Calculated properties

Formula & Symmetry & Method & Result \\
\hline
KCaZrNbO$_{6}$ & F-43m, #216 & PBEsol & unit cell volume 529.6 Å³; number of formula units Z 4; volume per atom 13.24 Å³ \\
Ge$_{5}$C & P-62m, #189 & GFN1-xTB (tight binding) & cell volume (Z = 2) 236.8 Å³; volume per atom 19.73 Å³ \\
TiH$_{2}$Se$_{3}$ & P2$_{1}$, #4 & r²SCAN+D4 & cell volume V 261.2 Å³; number of formula units Z 2; volume per atom 21.77 Å³ \\
Ti$_{2}$Co$_{3}$RhIn$_{2}$ & P4/nmm, #129 & PBEsol & conventional cell volume 222.6 Å³; number of formula units Z 2 \\
SnGeSe$_{4}$ & C2/m, #12 & r²SCAN+D3(BJ) & cell volume 295.3 Å³; number of formula units Z 2; volume per atom 24.61 Å³ \\
AcScPuO$_{6}$ & P-31c, #163 & r²SCAN+U & cell volume (18 atoms) 281.9 Å³ \\
SrCd2ZnF8 & P-1 & r²SCAN & unit cell volume (12 atoms) 160.8 Å³; volume per atom 13.40 Å³ \\
SnSe & P6$_{3}$/mmc, #194 & r²SCAN+rVV10 & cell volume V (Z = 2) 108.5 Å³ \\